spinel magnesium orthogermanate, atoms: as cut by G0W0@r2SCAN -> computed band gap by G0W0 6.56 eV [measured: Mg2GeO4 (spinel, Fd-3m): optical gap 5.1 eV (film, spectroscopic ellipsometry)]